With DFT (r2SCAN), we obtain for cubic Ta2MoMn (Fm-3m) a unit cell volume of 248.2 Å³, a number of atoms in the cell of 16 and a volume per atom of 15.51 Å³.

With rVV10, we obtain for rock-salt BaSe (Fm-3m) a volume of the conventional unit cell of 295.3 Å³ and a number of formula units Z of 4.

With DFT (PBEsol), we obtain for tetragonal TiV5W2 (I4/mmm) a unit cell volume of 223.7 Å³ and a number of formula units Z of 2.

Calculations on tetragonal Rh2ZnAl (P4/mmm) with HSE12s yield a conventional cell volume of 52.39 Å³ and a number of atoms in the cell of 4.

Calculations on Ni4BSi (P4/mmm) with MACE-MPA-0 (machine-learned potential) yield a volume of the unit cell of 66.34 Å³ and a number of formula units Z of 1.

Calculations on Ta2Fe2BiSb (P-4m2) with MACE-MPA-0 (machine-learned potential) yield a volume of the conventional unit cell of 104.8 Å³ and a number of atoms in the cell of 6.

With DFT (PBE), we obtain for cubic SrZrO3 (Pm-3m) a unit cell volume of 72.77 Å³ and a number of formula units Z of 1.

With PET-MAD-S 1.6+D3(BJ) (machine-learned potential), we obtain for monoclinic ScAg2AsS4 (P2/m) a volume of the conventional unit cell of 151.7 Å³ and a number of formula units Z of 1.